{"compound": "Ti10SiSb5", "space_group": "I422", "method": "PBEsol, at 300 K with vibrations", "volume at 300 K with vibrations by PBEsol [Å³ per atom]": 17.64}
{"compound": "Rb3Ca(AsO4)2", "space_group": "C2/m, no. 12", "method": "r²SCAN", "energy above hull [meV/atom]": 38, "cohesive energy [eV/atom]": 4.28, "density [g/cm³]": 4.00}
{"compound": "Cu2CdSnTeSe3", "space_group": "Cm", "system": "Se on Te's site, in the growth that favours it most", "method": "r2SCAN+rVV10 with HSE06 band edges", "formation energy with Fermi level in mid gap [eV]": -0.06}
{"compound": "alpha-SnS", "system": "+3% biaxial strain in the (001) plane, other dimensions held", "method": "r²SCAN", "lowest optical phonon at the zone centre (negative if imaginary) [cm⁻¹]": 32.17}
{"compound": "RhCu", "space_group": "P4/mmm, no. 123", "method": "vdW-DF2", "calculated band gap [eV]": 0.00}
{"compound": "ordered Ba0.5Sr1.5Ge", "space_group": "Pmc21, no. 26", "method": "r²SCAN", "largest shear thickness coupling k2 [%]": 1.2, "largest clamped film e31f [C/m²]": 0.30, "largest harvesting figure [GPa]": 0.35}
{"compound": "SrP2", "space_group": "P21/m, no. 11", "method": "r²SCAN", "resistivity times mean free path along worst axis [×10⁻¹⁶ Ω m²]": 75.4}
{"compound": "orthorhombic CaZrO3", "system": "at 600 K", "method": "r²SCAN", "lattice thermal conductivity [W/(m K)]": 2.5, "isotopically pure lattice thermal conductivity [W/(m K)]": 2.5, "lattice thermal conductivity in 100 nm grains [W/(m K)]": 2.2, "lattice thermal diffusivity [mm²/s]": 0.83, "isochoric heat capacity [MJ/(m³ K)]": 3.02, "heat capacity weighted anharmonic linewidth percent of frequency": 6.9}